DFT results

HSE06 gives tetragonal IrZnGa2 (P4_2/mnm) a cell volume V (Z = 4) of 281.4 Å³.

r2SCAN predicts that orthorhombic Hf2CuSi3 (Cmcm) has a cell volume V of 1494 Å³ and a number of atoms in the cell of 96.

r2SCAN gives orthorhombic BaSrZn2O4 (Amm2) a cell volume V of 234.2 Å³ and a number of formula units Z of 2.

LDA predicts that MgZn2S2Se (I-4m2) has a cell volume V of 248.7 Å³ and a number of formula units Z of 2.

OFR2 predicts that β-BeI2 has a cell volume V (96 atoms) of 3177 Å³ and a volume per atom of 33.09 Å³.

r2SCAN predicts that cubic Ba2YbSbO6 (Fm-3m) has a cell volume V (Z = 4) of 588.4 Å³ and a volume per atom of 14.71 Å³.

SevenNet-0 (machine-learned potential) predicts that cubic Sr2ScCuO6 (Fm-3m) has a cell volume V of 502.2 Å³ and a number of atoms in the cell of 40.

r²SCAN+rVV10 gives monoclinic Ca2BrCl3 (C2) a cell volume V of 653.3 Å³ and a number of formula units Z of 4.

r2SCAN gives monoclinic Pa2C2S (C2/c) a cell volume V of 337.8 Å³, a number of atoms in the cell of 20 and a volume per atom of 16.89 Å³.

PET-MAD-S 1.6 (machine-learned potential) predicts that orthorhombic ordered Mg0.25Cd0.75S (Amm2) has a cell volume V (16 atoms) of 394.6 Å³ and a volume per atom of 24.66 Å³.

PBEsol gives orthorhombic Pb2BiTaO6 (Amm2) a cell volume V (20 atoms) of 332.9 Å³.

r²SCAN+rVV10 predicts that tetragonal KBaNpS4 (I4mm) has a cell volume V (14 atoms) of 417.2 Å³.

r2SCAN gives tetragonal Ba2PbPdO4 (I4/mmm) a cell volume V of 280.4 Å³, a number of atoms in the cell of 16 and a volume per atom of 17.53 Å³.

PBEsol gives monoclinic LuWO4 (C2/c) a cell volume V (Z = 4) of 278.8 Å³.

PBEsol predicts that trigonal BaMgInGa3 (P3m1) has a cell volume V of 144.0 Å³, a number of formula units Z of 1 and a volume per atom of 24.00 Å³.

SevenNet-0+D3(BJ) (machine-learned potential) gives monoclinic Lu2GaAlO6 (Cm) a cell volume V of 239.9 Å³, a number of atoms in the cell of 20 and a volume per atom of 12.00 Å³.